DFT results

We ran HSE06+SOC on conduction-band electrons in rhombohedral BaSrS$_2$ (R-3m) and found that its thermoelectric power (TEP) at 600 K with doping of 1e+18 per cubic centimetre is -588 μV K⁻¹, its thermoelectric power (TEP) at 600 K with doping of 1e+19 per cubic centimetre is -390 μV K⁻¹, its thermoelectric power (TEP) at 600 K with doping of 1e+20 per cubic centimetre is -201 μV K⁻¹ and its thermoelectric power (TEP) at 600 K with doping of 1e+21 per cubic centimetre is -63 μV K⁻¹. When triclinic BaRh(SO$_4$)$_2$ (P-1) is calculated with r2SCAN, the mean combined spin moment of each Rh atom and the polarization it induces is 1 μ_B. When the (110) surface of Hf3Ti2N5 (I4/mmm) (8.8 Å film) is calculated with PET-OMAD-S (machine-learned potential), the surface energy σ is 1.36 J m-2. When trigonal Ti$_6$CO$_2$ (P-31m) is calculated with r2SCAN, the percent expansion of the a axis for 1% volume expansion is 0.33 and the Δc/c$_0$ in percent at a ΔV/V$_0$ of 1% is 0.34. When orthorhombic RuCo$_4$Ni (Amm2) is calculated with SevenNet-l3i5 (machine-learned potential), the ΔH$_f$ is 0.04 eV/atom. We ran optB88-vdW on rhombohedral Na$_7$TaO$_6$ (R3) and found that its computed electronic band gap is 2.72 eV. When F-43m GaN(100) covered by I-4 BAsO$_4$(100) is calculated with r2SCAN+rVV10, the W$_{sep}$ is 2.31 J m-2, the closest atomic contact across the interface is 1.45 angstrom and the dipole potential step across the interface is -0.66 eV. When a neutral Sb vacancy in hexagonal GST-147 (P-3m1) (2d position, fractional coordinates 1/3, 2/3, 0.15, antimony-rich environment) is calculated with r2SCAN+rVV10, the unrelaxed defect formation energy is 1.05 eV. We ran r2SCAN on the tetragonal Na$_2$LiPSe$_4$ (100) surface (I-4) (7.1-Å-thick slab) and found that its surface energy σ is 0.22 J m-2. We ran r2SCAN+rVV10 on rhombohedral PbBi$_6$PtI$_{12}$ (R-3) and found that its average volume per atom is 40.4 Å³ per atom. We ran r2SCAN on a chemically disordered alloy of Rh$_{0.508}$Ag$_{0.492}$ (Fm-3m) and found that its average volume per atom is 15.4 Å³ per atom. When rhombohedral IrCo$_4$Ni$_2$ (R3m) is calculated with PBEsol, the ΔH$_f$ is 0.07 eV/atom.